Simulation summary

formula	symmetry	case	method	remark	result
K₃ScTa₂O₈	P-3m1	-	DFT-r2SCAN	-	energy separation between the two highest valence bands 0.00 eV
yavapaiite-type BaGe(PO₄)₂	C2/m	-	GW (G₀W₀@r²SCAN)	-	computed minimum direct band gap 8.08 eV; quasiparticle residue at the top of the valence band 0.81; quasiparticle weight at the conduction band minimum 0.85; computed electronic band gap E_g with SOC included 7.99 eV; computed smallest same-k valence-to-conduction gap with SOC 8.08 eV
ScMn₂Ga₅	I4/mmm	(114) surface	DFT-r2SCAN	-	workfunction 4.30 eV
BaCa₅Te₆	C2/m	at 300 kelvin	r²SCAN+rVV10	-	lattice thermal conductivity along the a axis 4.5 W/(m K); κ_ph ∥ b 4.0 W/(m K); c-axis phonon thermal conductivity k_ph 4.7 W/(m K)
Rb₃AuGe₄	Pmmn	Sb substitutional on Ge (Sb(Ge)), 4f site at (0.55, 0.25, 0.56), at the chemical potential limit giving the lowest defect formation energy	r²SCAN with HSE06 band edges	further charges may be stable	formation energy (E_F = E_g/2) 0.51 eV
Sn₅Se₇	C2/m	at 300 kelvin	r²SCAN+rVV10	-	3rd-order/2nd-order force ratio in percent for thermal displacements with classical statistics 22; percent of heat-carrying phonon scattering due to four-phonon processes 11; wave-like tunneling share of κ_L in percent 17
Sc₂AsSe	P6₃/mmc	-	DFT-r2SCAN	-	volumetric mass density 4.91 g cm⁻³; E_hull (compound itself excluded from the hull) -12 meV per atom; crystal binding energy relative to isolated atoms 5.13 eV atom⁻¹; total DOS at the Fermi energy 0.53 per eV per atom
ZnIn₆Sn	C2/m	-	DFT-r2SCAN	-	D(E_F) with spin-orbit interaction 0.43 per eV per atom
Ca₂Mn₇P₄	Pmn2₁	-	DFT-r2SCAN	-	plasma frequency 1.22 eV; Fermi-surface rms average of v_F 1.10 ×10⁵ m/s; bulk resistivity × electron mean free path 41.0 ×10⁻¹⁶ Ω m²; smallest principal plasma frequency 0.87 eV; ħω_p (max) 1.63 eV; product of resistivity and electron mean free path along the most favourable axis 25.9 ×10⁻¹⁶ Ω m²
TeBr3	Cm	at 1.5 GPa	optB88-vdW	-	min. optical phonon freq. at Γ (imag. as negative) 39.12 cm^-1
cubic Cr₃B₇O₁₃Cl boracite	-	-	r²SCAN+U	-	E above hull 0.0 meV per atom; volumetric mass density 3.55 g cm⁻³
tetragonal spinel cadmium manganite	-	(103) surface	DFT-r2SCAN	-	surface formation energy 0.92 J m⁻²